When GdWB4 in P6/mmm, #191 is calculated with r2SCAN, the theoretical band gap Eg is 0.0 eV.
When TlGa3I4 in Cmmm, #65 is calculated with HSE06, the theoretical band gap Eg is 1.9 eV.